DFT results

Within r2SCAN, In2TeO6 [P321] is found to have a 5s-projected electron count per In site in the occupied bands of 0.5, an occupied In 5s band centre relative to the VBM of -4.94 eV, a 5p-projected electron count per In site in the occupied bands of 0.7, an occupied In 5p band centre relative to the VBM of -3.18 eV, a 5s-projected electron count per Te site in the occupied bands of 0.7 and an occupied Te 5s band centre relative to the VBM of -9.02 eV.
Within r2SCAN+rVV10, Bi2Sb3 [Cm, monoclinic] is found to have a 6s-projected electron count per Bi site in the occupied bands of 1.9, a centre of gravity of the occupied Bi 6s states with respect to the Fermi energy of -11.17 eV, a 6p-projected electron count per Bi site in the occupied bands of 3.0, a centre of gravity of the occupied Bi 6p states with respect to the Fermi energy of -3.28 eV, a 5s-projected electron count per Sb site in the occupied bands of 1.8 and a centre of gravity of the occupied Sb 5s states with respect to the Fermi energy of -9.26 eV.
F6Ge2Mn [C2/c, monoclinic] was studied in r2SCAN+U+rVV10, where its 3d-projected electron count per Mn site in the occupied bands equals 5.1, its occupied Mn 3d band centre relative to the VBM equals -1.88 eV, its 4s-projected electron count per Ge site in the occupied bands equals 1.6, its occupied Ge 4s band centre relative to the VBM equals -4.08 eV, its 4p-projected electron count per Ge site in the occupied bands equals 1.0 and its occupied Ge 4p band centre relative to the VBM equals -3.40 eV.
Cl6HgMnNa2 [P21/c, monoclinic] was studied in r2SCAN+U, where its 5d-projected electron count per Hg site in the occupied bands equals 10, its occupied Hg 5d band centre relative to the VBM equals -5.79 eV, its 3d-projected electron count per Mn site in the occupied bands equals 5.2, its occupied Mn 3d band centre relative to the VBM equals -2.93 eV, its 3p-projected electron count per Cl site in the occupied bands equals 5.7 and its occupied Cl 3p band centre relative to the VBM equals -2.21 eV.
AgCsK2S2 [Pnnm, orthorhombic] was studied in r2SCAN+rVV10, where its 5p-projected electron count per Cs site in the occupied bands equals 6.0, its occupied Cs 5p band centre relative to the VBM equals -8.33 eV, its 3p-projected electron count per K site in the occupied bands equals 6.0, its occupied K 3p band centre relative to the VBM equals -13.47 eV, its 4d-projected electron count per Ag site in the occupied bands equals 9.8 and its occupied Ag 4d band centre relative to the VBM equals -3.34 eV.
Within r2SCAN+rVV10, Cl4O2Rb2U [C2/m, monoclinic] is found to have a 2p-projected electron count per O site in the occupied bands of 4.4, an occupied O 2p band centre relative to the VBM of -2.56 eV, a 3p-projected electron count per Cl site in the occupied bands of 5.5 and an occupied Cl 3p band centre relative to the VBM of -1.15 eV.
Within r2SCAN+rVV10, C6H12BNO6 [C2221] is found to have a 2p-projected electron count per C site in the occupied bands of 2.6, an occupied C 2p band centre relative to the VBM of -4.74 eV, a 1s-projected electron count per H site in the occupied bands of 0.6, an occupied H 1s band centre relative to the VBM of -5.21 eV, a 2p-projected electron count per B site in the occupied bands of 1.1 and an occupied B 2p band centre relative to the VBM of -6.25 eV.
Within r2SCAN, Au6Pd5Pt [Immm, orthorhombic] is found to have a 4d-projected electron count per Pd site in the occupied bands of 9.4, a centre of gravity of the occupied Pd 4d states with respect to the Fermi energy of -2.06 eV, a 5d-projected electron count per Pt site in the occupied bands of 9.2, a centre of gravity of the occupied Pt 5d states with respect to the Fermi energy of -2.34 eV, a 5d-projected electron count per Au site in the occupied bands of 9.7 and a centre of gravity of the occupied Au 5d states with respect to the Fermi energy of -4.04 eV.
Within r2SCAN, La2IrGa2 [C2/m] is found to have a 5d-projected electron count per La site in the occupied bands of 2.1, a centre of gravity of the occupied La 5d states with respect to the Fermi energy of -2.08 eV, a 4f-projected electron count per La site in the occupied bands of 0.2, a centre of gravity of the occupied La 4f states with respect to the Fermi energy of -1.49 eV, a 5d-projected electron count per Ir site in the occupied bands of 8.0 and a centre of gravity of the occupied Ir 5d states with respect to the Fermi energy of -2.61 eV.
CaLaPd8B2 [P6/mmm] was studied in r2SCAN, where its 2p-projected electron count per B site in the occupied bands equals 2.3 and its centre of gravity of the occupied B 2p states with respect to the Fermi energy equals -4.62 eV.
Ba2InRh2 [Immm, orthorhombic] was studied in r2SCAN, where its 5p-projected electron count per In site in the occupied bands equals 2.2 and its centre of gravity of the occupied In 5p states with respect to the Fermi energy equals -2.30 eV.
GeMn3Si2Ti3 [P-62m, hexagonal] was studied in r2SCAN, where its 4p-projected electron count per Ge site in the occupied bands equals 3.4, its centre of gravity of the occupied Ge 4p states with respect to the Fermi energy equals -3.69 eV, its 3p-projected electron count per Si site in the occupied bands equals 3.3 and its centre of gravity of the occupied Si 3p states with respect to the Fermi energy equals -3.28 eV.
Within r2SCAN+U, FeNiO4Sn [Imma, orthorhombic] is found to have a 5p-projected electron count per Sn site in the occupied bands of 0.9, an occupied Sn 5p band centre relative to the VBM of -5.68 eV, a 2p-projected electron count per O site in the occupied bands of 5.1 and an occupied O 2p band centre relative to the VBM of -4.21 eV.
Pb2TiF8 [C2/m] was studied in r2SCAN, where its 6s-projected electron count per Pb site in the occupied bands equals 1.9, its occupied Pb 6s band centre relative to the VBM equals -4.13 eV, its 6p-projected electron count per Pb site in the occupied bands equals 0.6, its occupied Pb 6p band centre relative to the VBM equals -3.34 eV, its 3d-projected electron count per Ti site in the occupied bands equals 1.7 and its occupied Ti 3d band centre relative to the VBM equals -4.19 eV.
Within r2SCAN, HfNa2O8P2 [P-3, trigonal] is found to have a 5d-projected electron count per Hf site in the occupied bands of 1.7, an occupied Hf 5d band centre relative to the VBM of -3.98 eV, a 3p-projected electron count per P site in the occupied bands of 1.1, an occupied P 3p band centre relative to the VBM of -4.78 eV, a 2p-projected electron count per O site in the occupied bands of 5.0 and an occupied O 2p band centre relative to the VBM of -2.48 eV.
AsAuRb2 [Cmcm, orthorhombic] was studied in r2SCAN+rVV10, where its 4p-projected electron count per As site in the occupied bands equals 4.4 and its occupied As 4p band centre relative to the VBM equals -1.64 eV.
BaGa3Ir [Pm-3m, cubic] was studied in r2SCAN, where its 5p-projected electron count per Ba site in the occupied bands equals 5.9, its centre of gravity of the occupied Ba 5p states with respect to the Fermi energy equals -14.36 eV, its 5d-projected electron count per Ir site in the occupied bands equals 8.1, its centre of gravity of the occupied Ir 5d states with respect to the Fermi energy equals -4.31 eV, its 4s-projected electron count per Ga site in the occupied bands equals 1.3 and its centre of gravity of the occupied Ga 4s states with respect to the Fermi energy equals -7.20 eV.
Mg3N4SiSr [I41/a, tetragonal] was studied in r2SCAN, where its 3p-projected electron count per Si site in the occupied bands equals 1.1, its occupied Si 3p band centre relative to the VBM equals -3.73 eV, its 2p-projected electron count per N site in the occupied bands equals 4.9 and its occupied N 2p band centre relative to the VBM equals -2.04 eV.
Within r2SCAN, H3NaPd [Pm-3m, cubic] is found to have a 4d-projected electron count per Pd site in the occupied bands of 9.2, a centre of gravity of the occupied Pd 4d states with respect to the Fermi energy of -3.89 eV, a 1s-projected electron count per H site in the occupied bands of 1.3 and a centre of gravity of the occupied H 1s states with respect to the Fermi energy of -5.46 eV.
Ag3GePd6 [P21/m, monoclinic] was studied in r2SCAN, where its 4p-projected electron count per Ge site in the occupied bands equals 2.6 and its centre of gravity of the occupied Ge 4p states with respect to the Fermi energy equals -4.46 eV.
Within r2SCAN+rVV10, C13H12N4O9S [P-1, triclinic] is found to have a 2p-projected electron count per N site in the occupied bands of 3.0, an occupied N 2p band centre relative to the VBM of -6.77 eV, a 3p-projected electron count per S site in the occupied bands of 1.6 and an occupied S 3p band centre relative to the VBM of -7.02 eV.
Ga2IrPdSr [P4/nmm, tetragonal] was studied in r2SCAN, where its 4p-projected electron count per Ga site in the occupied bands equals 2.2 and its centre of gravity of the occupied Ga 4p states with respect to the Fermi energy equals -2.97 eV.
GaMnO6Ta [P42nm, tetragonal] was studied in r2SCAN+U, where its 5d-projected electron count per Ta site in the occupied bands equals 2.2, its occupied Ta 5d band centre relative to the VBM equals -4.21 eV, its 2p-projected electron count per O site in the occupied bands equals 4.9 and its occupied O 2p band centre relative to the VBM equals -2.96 eV.
Al3NiSi2Zr3 [P-62m, hexagonal] was studied in r2SCAN, where its 3p-projected electron count per Si site in the occupied bands equals 3.0 and its centre of gravity of the occupied Si 3p states with respect to the Fermi energy equals -3.52 eV.
BiFeO6Sb [P-3, trigonal] was studied in r2SCAN+U, where its 6s-projected electron count per Bi site in the occupied bands equals 1.5, its occupied Bi 6s band centre relative to the VBM equals -8.73 eV, its 6p-projected electron count per Bi site in the occupied bands equals 1.1, its occupied Bi 6p band centre relative to the VBM equals -4.45 eV, its 3d-projected electron count per Fe site in the occupied bands equals 5.6 and its occupied Fe 3d band centre relative to the VBM equals -5.74 eV.
Within r2SCAN, AlGaMgO4 [P4122, tetragonal] is found to have a 4s-projected electron count per Ga site in the occupied bands of 0.5, an occupied Ga 4s band centre relative to the VBM of -5.43 eV, a 4p-projected electron count per Ga site in the occupied bands of 0.8, an occupied Ga 4p band centre relative to the VBM of -3.29 eV, a 3p-projected electron count per Al site in the occupied bands of 0.7 and an occupied Al 3p band centre relative to the VBM of -3.38 eV.
ordered Mg0.5Zn0.5Te [Cm, monoclinic] was studied in r2SCAN+rVV10, where its 3d-projected electron count per Zn site in the occupied bands equals 10, its occupied Zn 3d band centre relative to the VBM equals -6.56 eV, its 5s-projected electron count per Te site in the occupied bands equals 1.9, its occupied Te 5s band centre relative to the VBM equals -10.56 eV, its 5p-projected electron count per Te site in the occupied bands equals 5.2 and its occupied Te 5p band centre relative to the VBM equals -1.91 eV.
Br6GaRb2Y [P21/c, monoclinic] was studied in r2SCAN+rVV10, where its 4p-projected electron count per Br site in the occupied bands equals 5.5 and its occupied Br 4p band centre relative to the VBM equals -2.08 eV.
CsMoO8P2 [P21/c, monoclinic] was studied in r2SCAN+U, where its 5p-projected electron count per Cs site in the occupied bands equals 6.0, its occupied Cs 5p band centre relative to the VBM equals -6.46 eV, its 4d-projected electron count per Mo site in the occupied bands equals 3.5, its occupied Mo 4d band centre relative to the VBM equals -4.48 eV, its 3p-projected electron count per P site in the occupied bands equals 1.1 and its occupied P 3p band centre relative to the VBM equals -6.15 eV.
Pr4Bi3 [I-43d] was studied in r2SCAN+rVV10, where its 5d-projected electron count per Pr site in the occupied bands equals 2.2, its centre of gravity of the occupied Pr 5d states with respect to the Fermi energy equals -2.05 eV, its 6s-projected electron count per Bi site in the occupied bands equals 1.6, its centre of gravity of the occupied Bi 6s states with respect to the Fermi energy equals -11.08 eV, its 6p-projected electron count per Bi site in the occupied bands equals 3.7 and its centre of gravity of the occupied Bi 6p states with respect to the Fermi energy equals -2.63 eV.
Within r2SCAN+rVV10, La2SnTe4 [C2/m, monoclinic] is found to have a 5s-projected electron count per Te site in the occupied bands of 1.7, an occupied Te 5s band centre relative to the VBM of -10.45 eV, a 5p-projected electron count per Te site in the occupied bands of 4.5 and an occupied Te 5p band centre relative to the VBM of -1.92 eV.
Within r2SCAN, BaPdRhSi2 [I-4m2, tetragonal] is found to have a 3p-projected electron count per Si site in the occupied bands of 3.0 and a centre of gravity of the occupied Si 3p states with respect to the Fermi energy of -3.29 eV.